formula; symmetry; functional; remark; mixing energy relative to ZrAu2Al and ZrPd2Al in the Fm-3m structure [meV atom⁻¹]
ZrPdAuAl; Imm2; DFT-HSE06; doubtful: the cell and its end members may not have kept one structure; -11.05